Simulation summary

DFT-PBE run on rorisite (calcium fluorochloride) (P4/nmm, #129) finished: volume of the unit cell (Z = 2) = 106.3 Å³